r²SCAN+rVV10 run on rhombohedral Bi₂ClSe [#166] finished: energy above the convex hull = 40 meV atom⁻¹, atomisation energy per atom = 2.85 eV atom⁻¹, Fermi-level density of states = 0.11 per eV per atom, band-structure Sommerfeld coefficient γ_band = 1.00 mJ/(mol K²), mass per unit volume = 6.97 g/cc, E_form (SOC) = -0.523 eV atom⁻¹
PBEsol+DMFT run on tetragonal GaLiPdPt [#99] finished: electronic specific-heat coefficient γ = 2.476 mJ/(mol K²)
r2SCAN run on amorphous Co₁₉Fe₆₈Y₁₃ alloy (remark: a learned potential made the glass) finished: vibrational entropy at 300 K = 3.81 k_B per atom, energy of zero-point motion = 33.8 meV atom⁻¹
r2SCAN run on YAgAl [C2/m] finished: energy above the convex hull = 26 meV atom⁻¹, atomisation energy per atom = 3.97 eV atom⁻¹, Fermi-level density of states = 0.50 per eV per atom, band-structure Sommerfeld coefficient γ_band = 3.51 mJ/(mol K²), mass per unit volume = 5.75 g/cc
r2SCAN run on orthorhombic Mg₂PtZn [#59] finished: energy above the convex hull = 57 meV atom⁻¹, atomisation energy per atom = 3.20 eV atom⁻¹, Fermi-level density of states = 0.35 per eV per atom, band-structure Sommerfeld coefficient γ_band = 3.32 mJ/(mol K²), mass per unit volume = 7.94 g/cc, E_form (SOC) = -0.540 eV atom⁻¹
r2SCAN run on Ca4IrGa3 [Pmm2] finished: energy above the convex hull = 37 meV atom⁻¹, atomisation energy per atom = 3.53 eV atom⁻¹, Fermi-level density of states = 0.55 per eV per atom, band-structure Sommerfeld coefficient γ_band = 10.40 mJ/(mol K²), mass per unit volume = 4.63 g/cc, E_form (SOC) = -0.524 eV atom⁻¹
r2SCAN run on tetragonal CaNb₄O₆ [#123] finished: energy above the convex hull = 94 meV atom⁻¹, atomisation energy per atom = 6.65 eV atom⁻¹, Fermi-level density of states = 0.20 per eV per atom, band-structure Sommerfeld coefficient γ_band = 5.3 mJ/(mol K²), mass per unit volume = 6.07 g/cc
PBEsol+DMFT run on A15 Nb₃Pt [#223] finished: electronic specific-heat coefficient γ = 17.204 mJ/(mol K²)
r2SCAN run on tetragonal AuCrPt₂ [#123] finished: energy above the convex hull = 87 meV atom⁻¹, atomisation energy per atom = 4.79 eV atom⁻¹, Fermi-level density of states = 0.56 per eV per atom, band-structure Sommerfeld coefficient γ_band = 5.28 mJ/(mol K²), mass per unit volume = 17.18 g/cc, E_form (SOC) = -0.219 eV atom⁻¹
PET-OMat, harmonic, at constant volume, on a structure that the potential relaxed and DFT didn't run on Ti7Ge [P-6m2] finished: harmonic vibrational heat capacity at T = 298 K using a machine-learning force field (MLFF) = 185.6 J/(mol K)
r2SCAN run on monoclinic S₇Sc₅ [#12] finished: energy above the convex hull = 51 meV atom⁻¹, atomisation energy per atom = 5.56 eV atom⁻¹, Fermi-level density of states = 0.17 per eV per atom, band-structure Sommerfeld coefficient γ_band = 4.8 mJ/(mol K²), mass per unit volume = 3.22 g/cc
r2SCAN run on Ta4Mo3Mn [P4/mmm] finished: energy above the convex hull = 34 meV atom⁻¹, atomisation energy per atom = 6.64 eV atom⁻¹, Fermi-level density of states = 0.55 per eV per atom, band-structure Sommerfeld coefficient γ_band = 10.40 mJ/(mol K²), mass per unit volume = 13.8 g/cc, E_form (SOC) = -0.157 eV atom⁻¹
r2SCAN run on rhombohedral O₉Os₂Sr₃ [#166] finished: energy above the convex hull = 0.0 meV atom⁻¹, atomisation energy per atom = 5.50 eV atom⁻¹, Fermi-level density of states = 0.42 per eV per atom, band-structure Sommerfeld coefficient γ_band = 13.9 mJ/(mol K²), mass per unit volume = 7.43 g/cc, E_form (SOC) = -2.131 eV atom⁻¹
PBEsol+DMFT run on monoclinic CuNi₂ [#15] finished: electronic specific-heat coefficient γ = 43.56 mJ/(mol K²)
r2SCAN run on tetragonal Ca₂CuIr₃Si₄ [#115] finished: energy above the convex hull = 87 meV atom⁻¹, atomisation energy per atom = 5.60 eV atom⁻¹, Fermi-level density of states = 0.53 per eV per atom, band-structure Sommerfeld coefficient γ_band = 12.4 mJ/(mol K²), mass per unit volume = 8.30 g/cc, E_form (SOC) = -0.782 eV atom⁻¹
r2SCAN run on rhombohedral HfNi₉Y₂ [#166] finished: energy above the convex hull = 74 meV atom⁻¹, atomisation energy per atom = 5.03 eV atom⁻¹, Fermi-level density of states = 0.85 per eV per atom, band-structure Sommerfeld coefficient γ_band = 23.9 mJ/(mol K²), mass per unit volume = 8.97 g/cc, E_form (SOC) = -0.325 eV atom⁻¹
r2SCAN run on MgPt3Si [Cm] finished: energy above the convex hull = 87 meV atom⁻¹, atomisation energy per atom = 5.42 eV atom⁻¹, Fermi-level density of states = 0.27 per eV per atom, band-structure Sommerfeld coefficient γ_band = 3.20 mJ/(mol K²), mass per unit volume = 12.73 g/cc, E_form (SOC) = -0.700 eV atom⁻¹
r2SCAN run on triclinic AgC₂MgO₆ [#2] finished: lattice vibrational entropy at 50 K = 10 J/(mol K), lattice vibrational entropy at 100 K = 40 J/(mol K), lattice vibrational entropy at 200 K = 107 J/(mol K), lattice vibrational entropy at 298 K = 163 J/(mol K), lattice vibrational entropy at 600 K = 290 J/(mol K), lattice vibrational entropy at 1000 K = 402 J/(mol K)
r²SCAN+rVV10 run on Y5PSe5 [C2/m] finished: energy above the convex hull = 0.0 meV atom⁻¹, atomisation energy per atom = 5.68 eV atom⁻¹, Fermi-level density of states = 0.28 per eV per atom, band-structure Sommerfeld coefficient γ_band = 7.4 mJ/(mol K²), mass per unit volume = 5.19 g/cc
r2SCAN run on monoclinic GaMg₂PdZn [#11] finished: energy above the convex hull = 59 meV atom⁻¹, atomisation energy per atom = 2.75 eV atom⁻¹, Fermi-level density of states = 0.25 per eV per atom, band-structure Sommerfeld coefficient γ_band = 3.00 mJ/(mol K²), mass per unit volume = 5.68 g/cc
r2SCAN run on Ti2Cu2Zn [Cmmm] finished: energy above the convex hull = 45 meV atom⁻¹, atomisation energy per atom = 3.87 eV atom⁻¹, Fermi-level density of states = 0.63 per eV per atom, band-structure Sommerfeld coefficient γ_band = 7.40 mJ/(mol K²), mass per unit volume = 6.92 g/cc
PBEsol run on Sc6Ga2C [Fm-3m] finished: minimum optical phonon frequency ω_min at the Γ point (imaginary modes negative) = 73.98 1/cm, mean linear thermal expansivity at room temperature = 11.01 ppm/K, Grüneisen constant γ at room temperature = 1.327, molar heat capacity at constant pressure and 300 K = 208.08 J/(mol K), standard entropy at 298.15 K = 264.60 J/(mol K)
r2SCAN run on TiCuAl [Imma] finished: energy above the convex hull = 10 meV atom⁻¹, atomisation energy per atom = 4.45 eV atom⁻¹, Fermi-level density of states = 0.46 per eV per atom, band-structure Sommerfeld coefficient γ_band = 3.27 mJ/(mol K²), mass per unit volume = 5.29 g/cc
PET-OMAD-S (machine-learned potential) run on Mg2TiGeO6 [R3] finished: mean linear thermal expansivity at room temperature = 8.428 ppm/K, Grüneisen constant γ at room temperature = 1.395, molar heat capacity at constant pressure and 300 K = 185.9 J/(mol K), standard entropy at 298.15 K = 151.7 J/(mol K)